DFT results

La2GeI2 (R-3m) was studied in r2SCAN+rVV10, where its average vibrational frequency of the lanthanum atoms equals 104 cm^-1, its average vibrational frequency of the germanium atoms equals 137 cm^-1 and its average vibrational frequency of the iodine atoms equals 74 cm^-1.
AlAsO4 (P3121) was studied in r2SCAN, where its average vibrational frequency of the aluminum atoms equals 473 cm^-1, its average vibrational frequency of the arsenic atoms equals 339 cm^-1 and its average vibrational frequency of the oxygen atoms equals 495 cm^-1.
Within r2SCAN+U, MnSnO4 (I-4m2) is found to have a ⟨ωph⟩ of 385 cm^-1, a Debye temperature from the mean lattice vibrational frequency of 739 K, a zero-point energy (ZPE) of 71.7 meV atom⁻¹ and a specific heat at constant volume at 298 K of 0.465 kJ/(kg K).
Within r2SCAN, TiMnIrSn (F-43m) is found to have an average vibrational frequency of the titanium atoms of 204 cm^-1, an average vibrational frequency of the manganese atoms of 163 cm^-1, an average vibrational frequency of the iridium atoms of 94 cm^-1 and an average vibrational frequency of the tin atoms of 149 cm^-1.